Simulation summary

Q: What does LDA give for the sodium indium thorium oxide Na3InThO5 (Cm) (compare: mixture)?
A: The V0 (LDA) is 13.12 Å3/atom and the LDA formation energy is -2.419 eV atom⁻¹.

Task: estimate the GGA-PBE result for Na2Ga2Sb2O7 (P-3).
Answer: D_calc 4.20 g cm⁻³, E_hull (compound itself excluded from the hull) -3 meV/atom and atomization energy per atom 4.31 eV atom⁻¹

Q: What does GGA-PBEsol give for intermetallic Pt2Al3 (P-3m1) (+3% biaxial strain in the (0001) plane, other dimensions held)?
A: The electrical resistivity at 300 K is 7.7 μΩ·cm.

Q: What does GGA-PBEsol give for wurtzite BeO (P63mc) (-1% biaxial strain in the (0001) plane)?
A: The calculated band gap is 7.68 eV.
As measured, unstrained BeO (P63mc) has a band gap of 10.4 eV.

Task: estimate the r²SCAN result for PuAsSe (P4/nmm).
Answer: D_calc 9.56 g cm⁻³, E_hull (compound itself excluded from the hull) 7 meV/atom, atomization energy per atom 4.36 eV atom⁻¹ and N(EF) 0.25 per eV per atom

Q: What does PW91 give for ordered Sc0.5Al0.5N (P3m1) (+2.4% biaxial strain in the (0001) plane, other dimensions held)?
A: The E(ε) − E(0) is 16.14 meV/atom and the ⟨σ∥⟩ (tension positive) is 8.110 GPa.

Task: estimate the r²SCAN+rVV10 result for the potassium gold arsenide K2AuAs (Cmcm).
Answer: net spin moment 0.00 μB/atom

Q: What does GGA-PBEsol give for SnSb2 (P-3m1) (wavelength: 300, thickness: 10)?
A: The minimum plasma energy over polarizations is 9.95 eV, the width of the transparency window above the lowest plasmon is 0.00 eV, the reflectance (300 nm) is 82 %, the plasmonic quality factor −ε1/ε2 at 300 nm is 3.88, the CIELAB lightness is 97 and the a* is 0.00.

Q: What does r²SCAN give for RbPF6 (P63/mmc)?
A: The D_calc is 3.23 g cm⁻³, the E_hull (compound itself excluded from the hull) is 6 meV/atom and the atomization energy per atom is 4.20 eV atom⁻¹.

Task: estimate the GGA-PBE result for the nickel zinc boride Ni3ZnB2 (C2/m).
Answer: incompressibility 196 GPa

Q: What does r²SCAN give for MnIr3 (Pm-3m)?
A: The D_calc is 18.83 g cm⁻³, the atomization energy per atom is 6.37 eV atom⁻¹ and the N(EF) is 0.95 per eV per atom.

Q: What does GGA-PBE give for CsCl-type CsAu (Pm-3m)?
A: The D_calc is 6.55 g cm⁻³ and the atomization energy per atom is 2.20 eV atom⁻¹.
Experimentally, it has a density of 7.065 g/cm³ (CsCl type).